Simulation summary

r2SCAN meta-GGA run on cubic CoVPo (No. 216) finished: unit cell volume (12 atoms) = 228.7 Å³, volume per atom = 19.06 Å³
PET-OMat-S (machine-learned potential) run on trigonal MnFe2 (No. 164) finished: unit cell volume (Z = 1) = 33.49 Å³
r2SCAN meta-GGA run on LiSc5Cd6 (Immm) finished: unit cell volume (Z = 2) = 510.7 Å³
PBEsol+U run on monoclinic Co3K2CsSe6 (No. 12) finished: unit cell volume (Z = 2) = 516.8 Å³
r2SCAN meta-GGA run on cubic Li7Pt (No. 225) finished: unit cell volume (32 atoms) = 495.2 Å³
r2SCAN+D3 run on trigonal NbAs2S2 (No. 156) finished: unit cell volume = 102.6 Å³, number of atoms in the cell = 5
r2SCAN meta-GGA run on orthorhombic Co2MnScSi2 (No. 31) finished: unit cell volume (Z = 2) = 160.2 Å³
r2SCAN meta-GGA run on tetragonal Sn2Pb2In4K3Rb (No. 107) finished: unit cell volume (24 atoms) = 836.7 Å³, volume per atom = 34.86 Å³
MACE-MPA-0 (machine-learned potential) run on trigonal V3TaSi2C2 (No. 156) finished: unit cell volume = 95.73 Å³, number of formula units Z = 1
r2SCAN+rVV10 run on tetragonal SnCa2NaH (No. 123) finished: unit cell volume (Z = 1) = 112.7 Å³
DFT (PBEsol) run on monoclinic BiHg2Ba4AsSb2 (No. 6) finished: unit cell volume = 351.3 Å³, number of atoms in the cell = 10
r2SCAN meta-GGA run on monoclinic Ga2AuZnMgSr (No. 12) finished: unit cell volume = 503.0 Å³, number of formula units Z = 4
DFT (PBEsol) run on cubic NiNb3 (No. 223) finished: unit cell volume (Z = 2) = 127.4 Å³, volume per atom = 15.92 Å³
r2SCAN meta-GGA run on NiSi (Pmmn) finished: unit cell volume (4 atoms) = 45.29 Å³
r2SCAN meta-GGA run on orthorhombic SnO2 (No. 61) finished: unit cell volume (24 atoms) = 304.5 Å³, volume per atom = 12.69 Å³
r2SCAN meta-GGA run on rhombohedral VTa2HfC3 (No. 160) finished: unit cell volume (hexagonal axes) = 254.8 Å³, number of atoms in the cell = 21, volume per atom = 12.13 Å³